Simulation summary

rhombohedral ScInO3 in R3c, No. 161 by DFT (PBEsol) → cell volume (hexagonal axes) 363.9 Å³, number of atoms in the cell 30
rhombohedral CaMg2As2O8 in R-3, No. 148 by SevenNet-0 (machine-learned potential) → cell volume (hexagonal axes, Z = 3) 474.7 Å³
thallium monofluoride-I in P4/nmm, No. 129 by rev-vdW-DF2 → cell volume 86.03 Å³, number of formula units Z 2
monoclinic ordered GeS0.5Te0.5 in Cm, No. 8 by DFT (PBEsol) → cell volume (16 atoms) 362.9 Å³
orthorhombic SrCaPt2 in Cmcm, No. 63 by DFT (PBE) → cell volume 402.2 Å³, number of formula units Z 4
orthorhombic LaMgNiCd in Cmc2_1, No. 36 by DFT (r2SCAN) → cell volume 348.8 Å³, number of formula units Z 4
L10 NiPt in P4/mmm by DFT (PBE) → cell volume (2 atoms) 26.81 Å³
cubic TlInPd2F6 in Fm-3m, No. 225 by DFT (r2SCAN) → cell volume (Z = 4) 624.0 Å³, volume per atom 15.60 Å³
In4Se3S in P63mc by r2SCAN+rVV10 → cell volume 459.2 Å³, number of atoms in the cell 16
trigonal TlCdRhCl6 in P312, No. 149 by HISS+SOC → cell volume (Z = 1) 258.8 Å³
rhombohedral HfTa in R-3m, No. 166 by DFT (PBE) → cell volume (hexagonal axes, 24 atoms) 479.5 Å³
ScIrSn in P-62m by DFT (r2SCAN) → cell volume 169.3 Å³, number of atoms in the cell 9
Pt2InTe3 in P-3m1 by r2SCAN+rVV10 → cell volume 297.6 Å³, number of atoms in the cell 12, volume per atom 24.80 Å³
monoclinic Pb2Np3S8 in C2/m, No. 12 by r2SCAN+rVV10 → cell volume (Z = 2) 734.8 Å³
tetragonal La2ScGaO6 in P4/mmm, No. 123 by MACE-MPA-0 (machine-learned potential) → cell volume 127.4 Å³, number of atoms in the cell 10
rhombohedral Sn2PbSi in R3m, No. 160 by MACE-MPA-0 (machine-learned potential) → cell volume (hexagonal axes, Z = 3) 393.0 Å³